Calculated properties

Compound  Space group  Theory  Remark  Result
LiBO2  C2  r2SCAN+rVV10  -  magnetic moment per formula unit 0.00 μB
Ge4O3F9  R3  r2SCAN+rVV10  -  total magnetic moment per formula unit 0.00 μ_B
Cr-Ni-Rh compound CrNi2Rh  P4/mmm  PBEsol  -  total magnetization 1.43 μB per formula unit
Ni2V2O7 (nickel vanadium oxide)  C2/c  r²SCAN  not the ground state  total magnetic moment per formula unit 4.00 μ_B
Fe12Al4C3  Im-3m  r²SCAN  the magnetic order is undecided  total magnetic moment per formula unit 1.32 μB
NbMo4Co  F-43m  HSE06  not the ground state  magnetic moment per formula unit 3.24 μB
PrNiSi2  Amm2  PBEsol  another spin order may be lower  total magnetic moment 2.21 μB per formula unit
LiBeBN2  Cmme  r2SCAN+rVV10  -  magnetic moment 0.00 μB/formula unit
Th27As2O51  I-4m2  r²SCAN  -  magnetic moment 0.00 μB per formula unit
Ta-Nb-Re compound Ta3NbRe4  I4/mmm  r²SCAN  -  total magnetic moment per formula unit 0.00 μB
pyrochlore La2Hf2O7  -  HSE06  -  net magnetic moment 0.00 μB per formula unit
Fe-Pt-Ni compound Fe2PtNi5  Pbam  PBEsol  another spin order may be lower  net magnetic moment 9.44 μB per formula unit
Nb3Ni  Pm-3n  r²SCAN  -  total magnetic moment 0.00 μB/formula unit
BaRhO3 (barium rhodium oxide)  Cmcm  r²SCAN  the magnetic order is undecided  magnetic moment 1.0 μB per formula unit
MnMgSe2 (manganese magnesium selenide)  R3m  r²SCAN  not the ground state  net moment 5.0 μB/formula unit
Cs2NiAuBr6 (cesium nickel gold bromide)  I4/mmm  r2SCAN+U+rVV10  -  magnetic moment 0.00 μB per formula unit
Pd13Te3 (palladium telluride)  Fd-3m  r²SCAN  -  magnetic moment 0.00 μB/formula unit
A-site-ordered perovskite NdCu3Fe4O12  -  r²SCAN  4f moments left out  magnetic moment 14.0 μB per formula unit
K2SrTeI2  Ibam  r²SCAN  -  magnetic moment 0.00 μB per formula unit
ErHBr2  P6_3/mmc  LDA  another spin order may be lower  net moment per formula unit 2.93 μB
Fe3Co2Ni7  Pmmm  PBEsol  another spin order may be lower  magnetic moment 16.06 μB per formula unit
Mn2PAsS6  Cm  LDA  another spin order may be lower  total spin moment per formula unit 7.42 μB
Sc-W-Pt compound ScW5Pt2  P4/mmm  PBE  -  magnetic moment 0.00 μB per formula unit
Mn-Co-Ga compound MnCo3Ga2  P-3m1  PBEsol  other calculations of this phase find no net moment  net moment 4.33 μB/formula unit
Co2Al2S5  P1  r2SCAN+rVV10  -  net magnetic moment 0.75 μB/formula unit
NaCr2F6  P21  r2SCAN+U  -  total magnetic moment 0.00 μB/formula unit
Ba2HfTiO6  Fm-3m  r²SCAN  -  magnetic moment 0.00 μB per formula unit
HfAl4C4 (hafnium aluminum carbide)  P6_3mc  r²SCAN  -  magnetic moment 0.00 μB/formula unit
Co-Ni-Al compound Co3NiAl2  Amm2  PBE  another spin order may be lower  total magnetic moment 3.81 μB per formula unit
BaVN2Br  C222_1  r2SCAN+rVV10  -  total magnetic moment 0.00 μB/formula unit
MgGe2 (magnesium germanide)  Cmcm  r²SCAN  -  net magnetic moment 0.00 μB per formula unit
LiCa4FePd10O16  I-42m  r²SCAN  -  total magnetic moment per formula unit 3.42 μB